DFT results

* ZnIn2Se2S2 (P1): r2SCAN+SOC Seebeck coefficient S of the undoped material at 900 K -597 μV/K
* Pd2Au2Ag3 (No. 12), (110) face, 7.3 Å film: EAM (force field) surface energy σ 1.43 J m-2